| crystal | space group | theory | width of the fully spin-polarized energy window below the VBM [eV] | E_CBM(opposite spin) − E_CBM [eV] |
|---|---|---|---|---|
| Bi2MgInO6 | R3 | r2SCAN meta-GGA | 0.01 | 3.33 |
| C12H18Mn3N4O18 | P-1 | r²SCAN+U+rVV10 | 0.30 | 0.01 |
| Rb3EuSi2O7 | P63/mmc | r2SCAN meta-GGA | 0.20 | 3.53 |
| MnTa2F12 | P-1 | r²SCAN+U+rVV10 | 2.81 | 0.04 |